With LAK, we obtain for K2PtBr4 in P4/mmm ((001) plane strained biaxially by -1%) an E_strained − E_unstrained of 0.910 meV per atom and a half-trace of the in-plane stress tensor (compression negative) of -0.390 GPa.
With Stillinger-Weber (force field), we obtain for zinc-blende ZnSe in F-43m (+1% biaxial strain in the (111) plane) an E_strained − E_unstrained of 1.604 meV per atom and a half-trace of the in-plane stress tensor (compression negative) of 1.143 GPa.
With CHGNet 0.3.0 (machine-learned potential), we obtain for B2 MgY (+2.4% [110] uniaxial strain, lateral dimensions fixed) an E_strained − E_unstrained of 2.999 meV per atom and a uniaxial tensile stress (negative in compression) of 1.391 GPa.
With PET-MAD-S 1.6 (machine-learned potential), we obtain for ScGaN2 in R-3m ((0001) plane strained biaxially by +1%) an E_strained − E_unstrained of 3.403 meV per atom and a half-trace of the in-plane stress tensor (compression negative) of 5.187 GPa.
Calculations on t-ZrO2 (+1% [110] uniaxial strain) with DFT (LDA) yield an E_strained − E_unstrained of 1.544 meV per atom and a uniaxial tensile stress (negative in compression) of 4.551 GPa.
Calculations on NaNbO3 in R3c (+2.4% biaxial strain in the (0001) plane) with PET-OMat-S (machine-learned potential) yield an E_strained − E_unstrained of 9.142 meV per atom and a half-trace of the in-plane stress tensor (compression negative) of 4.505 GPa.
With CHGNet 0.3.0 (machine-learned potential), we obtain for NaPF6 in Fm-3m (+3% biaxial strain in the (001) plane) an E_strained − E_unstrained of 3.940 meV per atom and a half-trace of the in-plane stress tensor (compression negative) of 1.272 GPa.
Calculations on C in Fd-3m (+0.8% [001] uniaxial strain) with RPBE yield an E_strained − E_unstrained of 1.083 meV per atom and a uniaxial tensile stress (negative in compression) of 7.977 GPa.
With PET-MAD-S 1.6 (machine-learned potential), we obtain for HfZrNbN3 in P3m1 (+3.6% biaxial (10-10) strain at constant perpendicular cell length) an E_strained − E_unstrained of 45.08 meV per atom and a half-trace of the in-plane stress tensor (compression negative) of 16.33 GPa.
With DFT (LDA), we obtain for InAlN2 in R-3m (applied [1-100]–[0001] shear of +3.38%) an E_strained − E_unstrained of 4.746 meV per atom and a tangential stress of 4.405 GPa.
With BKS (force field), we obtain for stishovite (SiO2) (-3.6% [110] uniaxial strain, lateral dimensions fixed) an E_strained − E_unstrained of 25.10 meV per atom and a uniaxial tensile stress (negative in compression) of -30.96 GPa.
Calculations on anatase TiO2 in I41/amd ((001) plane strained biaxially by +1%) with GFN1-xTB (tight binding) yield an E_strained − E_unstrained of 1.324 meV per atom and a half-trace of the in-plane stress tensor (compression negative) of 2.093 GPa.
Calculations on AlB2N2P in P3m1 (+1.5% biaxial (0001) strain at constant perpendicular cell length) with DFT-PBE yield an E_strained − E_unstrained of 6.042 meV per atom and a half-trace of the in-plane stress tensor (compression negative) of 6.516 GPa.
With r²SCAN+D4, we obtain for rock-salt BaSe in Fm-3m ((001) plane strained biaxially by +0.5%) an E_strained − E_unstrained of 0.507 meV per atom and a half-trace of the in-plane stress tensor (compression negative) of 0.488 GPa.
With PET-OMAD-S (machine-learned potential), we obtain for B2 MgAg in Pm-3m ((110) plane strained biaxially by +1.6%) an E_strained − E_unstrained of 3.597 meV per atom and a half-trace of the in-plane stress tensor (compression negative) of 1.956 GPa.
Calculations on 2H-SiC (-1.2% [0001] uniaxial strain) with GFN1-xTB (tight binding) yield an E_strained − E_unstrained of 2.304 meV per atom and a uniaxial tensile stress (negative in compression) of -5.438 GPa.
Calculations on γ-LiBO2 ((001) plane strained biaxially by +1.5%) with PW91 yield an E_strained − E_unstrained of 2.057 meV per atom and a half-trace of the in-plane stress tensor (compression negative) of 3.267 GPa.
Calculations on wurtzite ZnTe (-3.6% biaxial (0001) strain at constant perpendicular cell length) with PET-MAD-S 1.6 (machine-learned potential) yield an E_strained − E_unstrained of 28.96 meV per atom and a half-trace of the in-plane stress tensor (compression negative) of -4.902 GPa.
Calculations on zinc-blende GaP ((111) plane strained biaxially by -3%) with MACE-MPA-0 (machine-learned potential) yield an E_strained − E_unstrained of 19.59 meV per atom and a half-trace of the in-plane stress tensor (compression negative) of -5.133 GPa.
Calculations on TiWAl6 in P4/mmm (-2.4% biaxial (001) strain at constant perpendicular cell length) with EAM (force field) (remark: doubtful: it relaxed to a cell whose proportions differ from the given one's by over 8%) yield an E_strained − E_unstrained of 13.77 meV per atom and a half-trace of the in-plane stress tensor (compression negative) of -6.016 GPa.
Calculations on rock-salt SrO in Fm-3m (+0.75% biaxial strain in the (001) plane) with PET-OMAD-S (machine-learned potential) yield an E_strained − E_unstrained of 1.143 meV per atom and a half-trace of the in-plane stress tensor (compression negative) of 1.411 GPa.
With GFN1-xTB (tight binding), we obtain for zinc-blende AlAs in F-43m ((111) plane strained biaxially by -0.8%) an E_strained − E_unstrained of 1.216 meV per atom and a half-trace of the in-plane stress tensor (compression negative) of -1.109 GPa.
With DFT-PBEsol, we obtain for rhombohedral Al4C3 ((0001) plane strained biaxially by -1.6%) an E_strained − E_unstrained of 8.359 meV per atom and a half-trace of the in-plane stress tensor (compression negative) of -7.503 GPa.
Calculations on Mo2SSe3 in P3m1 ((0001) plane strained biaxially by +0.75%) with PBE+D3(BJ) yield an E_strained − E_unstrained of 1.546 meV per atom and a half-trace of the in-plane stress tensor (compression negative) of 1.791 GPa.